crystal & symmetry & method & result \\
\hline
MnF3 & P6322 & DFT-r2SCAN & unit cell volume (Z = 2) 92.88 Å³; volume per atom 11.61 Å³ \\
CaYTi2O6 & Pc & r2SCAN+U & unit cell volume (20 atoms) 228.2 Å³ \\
wurtzite indium arsenide & - & GFN1-xTB (tight binding) & unit cell volume 112.4 Å³; number of formula units Z 2 \\
HfSn2GeO8 & Cmm2 & DFT-r2SCAN & unit cell volume 276.0 Å³; number of atoms in the cell 24 \\
HgMoO$_4$ (mercury(II) molybdate) & C2/c & DFT-PBE & unit cell volume 354.0 Å³; number of formula units Z 4; volume per atom 14.75 Å³ \\
gold copper germanide (Au$_2$Cu$_8$Ge) & C2/m & r2SCAN+SOC & unit cell volume (Z = 2) 299.1 Å³ \\
MgHfO$_3$ (magnesium hafnate) & R-3 & DFT-PBE & unit cell volume (hexagonal axes) 353.7 Å³; number of atoms in the cell 30; volume per atom 11.79 Å³ \\
PdSn2 & I41/acd & MACE-MPA-0 (a learned potential that was trained on PBE), at its own relaxed structure and not DFT's & unit cell volume 1071 Å³; number of atoms in the cell 48 \\
BiAu3F6 & Im-3m & DFT-r2SCAN & unit cell volume (Z = 2) 605.2 Å³ \\
calcium zinc nitride (Ca$_2$ZnN$_2$) & I4/mmm & PET-OMat-S (machine-learned potential) & unit cell volume (10 atoms) 163.6 Å³ \\
Cs4PrDy2BiSeS7 & Cm & DFT-r2SCAN & unit cell volume 980.5 Å³; number of formula units Z 2 \\
Co2Se3 & P21/m & PET-OMat-S (machine-learned potential) & unit cell volume (10 atoms) 173.8 Å³ \\
CuScS2 & P1 & DFT-r2SCAN & unit cell volume 366.2 Å³; number of formula units Z 5; volume per atom 18.31 Å³ \\
γ-H$_4$NI & - & r2SCAN+D3(BJ) & unit cell volume (12 atoms) 160.4 Å³ \\
Ba$_2$AsI & R-3m & r2SCAN+rVV10 & unit cell volume (hexagonal axes) 495.0 Å³; number of atoms in the cell 12 \\
Ba2Ni & R-3m & DFT-HSE06 & unit cell volume (hexagonal axes) 394.0 Å³; number of formula units Z 3 \\
Pb$_5$SeTe$_4$ & C2/m & PET-OMat-S (machine-learned potential) & unit cell volume (20 atoms) 686.9 Å³; volume per atom 34.34 Å³ \\
Ni3ZnB & Pm-3m & DFT-r2SCAN & unit cell volume 53.65 Å³; number of atoms in the cell 5 \\
hafnium nitride (Hf$_4$N) & Pm-3m & DFT-r2SCAN & unit cell volume (5 atoms) 90.80 Å³ \\
Sr-Mg-Cu-Zn compound SrMgCu$_2$Zn$_2$ & P-3m1 & DFT-HSE06 & unit cell volume (6 atoms) 121.1 Å³; volume per atom 20.18 Å³ \\
L10 PtPd & P4/mmm & PET-OMAD-S (machine-learned potential) & unit cell volume 29.42 Å³; number of formula units Z 1 \\
MgHg2S3 & Cm & PET-MAD-S 1.6 (machine-learned potential) & unit cell volume 598.9 Å³; number of atoms in the cell 24 \\
AgAlGeS4 & P1 & DFT-HSE06 & unit cell volume (21 atoms) 496.9 Å³; volume per atom 23.66 Å³ \\
Sc-Ti-Zn compound Sc$_5$TiZn$_6$ & Cmmm & DFT-r2SCAN & unit cell volume 431.3 Å³; number of atoms in the cell 24; volume per atom 17.97 Å³ \\